Computed values

Crystal, Symmetry, Method, Result
BiThTe, P4/nmm, DFT (r2SCAN), r2SCAN logarithmically averaged phonon energy ħω_log 9.2 meV; λ_ep⟨(ħω)²⟩ with the r²SCAN functional 33 meV²
cubic Pm3Pd20P6, Fm-3m, DFT (r2SCAN), r2SCAN logarithmically averaged phonon energy ħω_log 11.2 meV; clean-limit London penetration depth (r2SCAN) 82 nm; coherence length ξ of the defect-free superconductor calculated with the r2SCAN functional 237 nm; superconducting gap variation over the Fermi surface (r2SCAN) 18 %; λ_ep⟨(ħω)²⟩ with the r²SCAN functional 171 meV²
rhombohedral ScTi3Mo2C6, R-3m, DFT (r2SCAN), r2SCAN logarithmically averaged phonon energy ħω_log 33.1 meV; clean-limit London penetration depth (r2SCAN) 105 nm; coherence length ξ of the defect-free superconductor calculated with the r2SCAN functional 5 nm; superconducting gap variation over the Fermi surface (r2SCAN) 42 %; λ_ep⟨(ħω)²⟩ with the r²SCAN functional 2401 meV²; clean-limit depairing current density 179 MA/cm²